SnRb₂Br₆ in I4/m, tetragonal was studied in r2SCAN+rVV10, where its nearest neighbours (Sn–Br) equals 2.61 Å and its nearest neighbours (Rb–Br) equals 3.64 Å. Within r²SCAN, SrIrZn2Ga in P4/mmm is found to have a nearest neighbours (Ir–Ga) of 2.36 Å, a nearest neighbours (Ir–Zn) of 2.42 Å and a nearest neighbours (Sr–Zn) of 3.38 Å. Re₄KO₈F₁₃ in C2, monoclinic was studied in r2SCAN+rVV10, where its nearest neighbours (Re–O) equals 1.67 Å, its nearest neighbours (Re–F) equals 1.83 Å and its nearest neighbours (K–F) equals 2.70 Å. BaSeS in Cccm was studied in r2SCAN+rVV10, where its nearest neighbours (Se–S) equals 2.49 Å and its nearest neighbours (Ba–S) equals 3.16 Å. AlZrY₂N in P4/mmm, tetragonal was studied in r²SCAN, where its nearest neighbours (Zr–N) equals 2.24 Å, its nearest neighbours (Y–N) equals 2.38 Å and its nearest neighbours (Y–Al) equals 3.26 Å. Within r2SCAN+U, Ba2CrO3Cl in P4/nmm is found to have a nearest neighbours (Cr–O) of 1.87 Å, a nearest neighbours (Ba–O) of 2.69 Å and a nearest neighbours (Ba–Cl) of 3.11 Å. MoSnHfO₆ in P4₂nm, tetragonal was studied in r²SCAN, where its nearest neighbours (Mo–O) equals 2.01 Å, its nearest neighbours (Sn–O) equals 2.05 Å and its nearest neighbours (Hf–O) equals 2.06 Å. UBi2 in P4/nmm was studied in r2SCAN+rVV10, where its nearest neighbours (Bi–Bi) equals 3.16 Å and its nearest neighbours (U–Bi) equals 3.23 Å.